Simulation summary

formula & space group & functional & spectral position of the reflectivity minimum [nm] & reflectivity at the dip [%] \\
\hline
Hf3Zr3CuSb2 & P-62m & r²SCAN & 630 & 48 \\
Ca$_{2}$MgAl$_{3}$ & R$\bar{3}$m & r²SCAN & 520 & 55 \\
SrCaZnSi$_{3}$ & Fmmm & r²SCAN & 620 & 28 \\
ZrRuZn$_{11}$ & C2/m & r²SCAN & 440 & 52 \\
SrLa3Ni & Pm-3m & r²SCAN & 480 & 50 \\
Y4PdPS2 & P2/m & r²SCAN & 670 & 25 \\
V$_{2}$S & P4/nmm & r²SCAN+rVV10 & 430 & 46 \\
Sr$_{2}$Mg$_{6}$Ga$_{3}$ & P$\bar{6}$2m & r²SCAN & 520 & 48 \\
La3Al3Si2 & Cmcm & r²SCAN & 430 & 44 \\
ordered Mg$_{0.5}$Zn$_{4.5}$Cu & P6/mmm & r²SCAN & 560 & 71 \\
Mn2MoAl & Fm-3m & r²SCAN & 620 & 46 \\
Zr$_{4}$Pd$_{2}$N & Fd$\bar{3}$m & r²SCAN & 510 & 38 \\